Computed values

Sc7Ge2B10Bi (P3m1) was studied in DFT-r2SCAN, where its density equals 4.98 g/cm³, its energy above competing phases equals 119 meV/atom, its cohesive energy equals 5.74 eV/atom and its states at Fermi level equals 0.39 per eV per atom. trigonal AlCr₈Ta₃ (P3m1) was studied in DFT-r2SCAN, where its density equals 10.18 g/cm³, its energy above competing phases equals 148 meV/atom, its cohesive energy equals 4.54 eV/atom and its states at Fermi level equals 0.51 per eV per atom. monoclinic K₂Sb₄S₇ (C2/c) was studied in r2SCAN+rVV10, where its density equals 3.75 g/cm³, its energy above competing phases equals -5 meV/atom and its cohesive energy equals 3.33 eV/atom. InOsO4 (P21212) was studied in DFT-r2SCAN, where its density equals 8.73 g/cm³, its energy above competing phases equals 27 meV/atom and its cohesive energy equals 5.03 eV/atom. cubic PdMo₁₆W₁₅ (F4̄3m) was studied in DFT-r2SCAN, where its density equals 14.51 g/cm³, its energy above competing phases equals 46 meV/atom, its cohesive energy equals 6.64 eV/atom and its states at Fermi level equals 0.56 per eV per atom. orthorhombic TaYLa₂O₇ (Cmcm) was studied in DFT-PBEsol, where its density equals 7.07 g/cm³ and its energy above competing phases equals 73 meV/atom. Within DFT-r2SCAN, tetragonal YCa₂Sr (P4/mmm) is found to have a density of 2.47 g/cm³. a-Sn₀.₃₆In₀.₃₅Zn₀.₂₉Ox was studied in r2SCAN+rVV10 (remark: a learned potential made the glass), where its density equals 6.571 g/cm³, its Young's modulus equals 112 GPa, its mean coordination of the cations equals 5.47, its mean bond length equals 2.097 Å and its formation energy equals -1.72 eV/atom. orthorhombic TiSc₂O₅ (Cmcm) was studied in DFT-r2SCAN, where its density equals 3.62 g/cm³ and its cohesive energy equals 7.02 eV/atom. Within r2SCAN+rVV10, amorphous zirconium lanthanum hafnium oxynitride (La/(Zr+La+Hf) = 0.36, Hf/(Zr+La+Hf) = 0.27, N/(N+O) = 0.1) (remark: a learned potential made the glass) is found to have a density of 6.73 g/cm³. trigonal Sn₃MoTe₈ (P3m1) was studied in rev-vdW-DF2, where its density equals 6.704 g/cm³, its mean distance to the nearest neighbour equals 2.948 Å, its lattice constant a equals 4.125 Å, its lattice constant c equals 24.76 Å and its mean distance from the Te site to its 3 nearest neighbours equals 2.952 Å. Within DFT-PBEsol, C54 TiSi₂ (Fddd) is found to have a density of 4.18 g/cm³, an energy above competing phases of -102 meV/atom and a states at Fermi level of 0.37 per eV per atom. Experiment gives it a density of 4.04 g/cm³ (C54).